HfTiSnC (P-3m1)
functional: HSE06
calculated band gap: 0.0 eV

ordered Ba$_{0.5}$Ca$_{0.5}$S (R-3m, rhombohedral), (0001)-plane biaxial strain: +0.8%
functional: HSE06
calculated band gap: 3.1 eV